Computed values

A (130) slab of Y₃IrO (yttrium iridium oxide) (space group Cmcm) was studied in r2SCAN meta-GGA, where its surface energy γ equals 1.07 J/m².

The (10-1) surface of MnFe6Ga3 (space group P21/m) was studied in r2SCAN meta-GGA, where its surface energy γ equals 1.71 J/m².

Within r²SCAN+rVV10, a (110) slab of BeCdO₂ (beryllium cadmium oxide) (space group I4̄2d) (d_slab = 8.2 Å) (remark: doubtful: it includes the strain energy of another functional's geometry) is found to have a surface energy γ of 1.28 J/m².

a (100)-oriented BiCsSiS₄ surface (space group P2₁/c) was studied in r²SCAN+rVV10, where its surface energy γ equals 0.25 J/m².